Ba3WO6 (space group R-3), under biaxial strain of -0.8% in the (0001) plane | PBEsol | CBM effective mass: 1.01 m_0
GaAsBr (space group P-3m1) | r2SCAN+rVV10 | CBM effective mass: 0.17 m_0
delafossite CuAlO2 (space group R-3m) | vdW-DF-cx | CBM effective mass: 0.63 m_0
InAl2P2Sb (space group I-4m2) | PBEsol | CBM effective mass: 0.19 m_0
hexagonal Na3Sb, under biaxial strain of +1% in the (0001) plane | PBEsol | CBM effective mass: 0.06 m_0
NaInO2 (space group P63/mmc) | PBE | CBM effective mass: 0.22 m_0
antifluorite K2Se | PBEsol | CBM effective mass: 0.32 m_0
ScAl2N3 (space group I-4m2) | optB88-vdW | CBM effective mass: 0.48 m_0
InGa2P3 (space group I-4m2) | LDA | CBM effective mass: 0.11 m_0
ZnAlSbSe (space group Pmn21) | r2SCAN+rVV10 | CBM effective mass: 0.14 m_0
InSnTeI (space group Pmn21) | r2SCAN | CBM effective mass: 0.24 m_0
K4BrClI2 (space group P21/m), superlattice period 2 + 2 | LDA | CBM effective mass: 0.34 m_0
Al3PAs2 (space group P3m1), +1% biaxial strain in the (10-10) plane | LDA | CBM effective mass: 0.33 m_0
GaAl2N3 (space group I4/mmm), -2.25% (100) biaxial strain, out-of-plane dimension fixed | PBEsol | CBM effective mass: 0.47 m_0
ZnO, under biaxial strain of +1.5% in the (0001) plane | PW91 | CBM effective mass: 0.15 m_0 [experiment: unstrained ZnO (hexagonal, P63mc): electron mass 0.27 m_e (300 K)]
high quartz (SiO2) | TASK | CBM effective mass: 0.54 m_0 [experiment: SiO2 (amorphous): electron mass 0.5 m_e (film, tunnelling effective mass, thermally grown thin oxide, Fowler-Nordheim tunnelling)]
zinc-blende CdS (space group F-43m), at 2 GPa | PBEsol | CBM effective mass: 0.12 m_0 [experiment: CdS (P63mc) at ambient pressure: electron mass 0.21 m_e (average weighted mass)]
PbS (space group P63/mmc) | vdW-DF-cx | CBM effective mass: 0.28 m_0 [experiment: PbS (Fm-3m): electron mass 0.1 m_e]
diamond (C), [001] axis strained by +1.6%, remaining dimensions unchanged | PBE+D4 | CBM effective mass: 0.40 m_0 [experiment: unstrained C (diamond, Fd-3m): electron mass 0.386 m_e (single crystal, conductivity, time-resolved cyclotron resonance)]
KAg3Br4 (space group Pm-3m) | PBE | CBM effective mass: 0.22 m_0
rock-salt AgBr | r2SCAN+D3(BJ) | CBM effective mass: 0.22 m_0 [experiment: electron mass 0.287 m_e]
Na2SrSbH (space group P4/mbm) | r2SCAN+rVV10 | CBM effective mass: 0.43 m_0
NaNCO (space group R3m), under biaxial strain of -1.5% in the (0001) plane | mBJ | CBM effective mass: 0.70 m_0
half-Heusler ScNiSb | LDA (VWN) (remark: doubtful: the gap is so narrow that the bands may be inverted) | CBM effective mass: 0.83 m_0
w-BN (space group P63mc), at 2.5 GPa | WC | CBM effective mass: 0.41 m_0
hexagonal InGaO3, keeping the LuGaO3 lattice | RPBE | CBM effective mass: 0.20 m_0
BiSb5Te9 (space group Cm), atomically thin sheet, 1-layer slab | PBE+D3(BJ) | CBM effective mass: 0.10 m_0
PbSnI4 (space group C2/m) | r2SCAN | CBM effective mass: 0.39 m_0
GaBNP (space group P3m1), +3.6% (0001) biaxial strain, out-of-plane dimension fixed | TPSS (remark: doubtful: the gap is so narrow that the bands may be inverted) | CBM effective mass: 0.20 m_0
ScGaN2 (space group P3m1), keeping the ScInN2 lattice | PW91+SOC | CBM effective mass: 0.17 m_0
VO(AsO4) (space group P4/n) | r2SCAN+rVV10 | CBM effective mass: 8.51 m_0